Formula & Symmetry & Functional & Result \\
\hline
Cd$_5$Ag & #123 & r²SCAN & unit cell volume (Z = 1) 123.9 Å³ \\
GaAl$_5$As$_5$Sb & #156 & PET-OMat-S (machine-learned potential) & unit-cell volume 295.6 Å³; number of formula units Z 1 \\
trigonal Cu2AsBr & P3m1, #156 & PBE & volume of the unit cell 84.64 Å³; number of atoms in the cell 4 \\
Hf$_2$GeSiSe$_2$ & #115 & PBEsol & unit cell volume 107.6 Å³; number of atoms in the cell 6; volume per atom 17.94 Å³ \\
Sc2Se2Te & Immm & r²SCAN & conventional cell volume (Z = 2) 270.5 Å³ \\
LaPd$_2$In & #166 & HISS & unit cell volume (hexagonal axes, Z = 3) 268.7 Å³ \\
CoNi$_8$Ga$_3$ & #12 & r²SCAN & unit cell volume (Z = 2) 267.6 Å³ \\
RhSc$_2$AlS$_6$ & #148 & r²SCAN & cell volume V (hexagonal axes) 567.4 Å³; number of formula units Z 3; volume per atom 18.91 Å³ \\
Th$_2$Se$_5$ & #60 & B3LYP & volume of the unit cell (28 atoms) 722.4 Å³ \\
GdFeC$_2$ & #38 & r²SCAN & unit-cell volume 102.2 Å³; number of atoms in the cell 8 \\
Sc2O3 & P63/mmc & LC-ωPBE & unit cell volume (Z = 2) 121.8 Å³ \\
MgCd5S6 & Cm & r2SCAN+rVV10 & cell volume 589.9 Å³; number of atoms in the cell 24 \\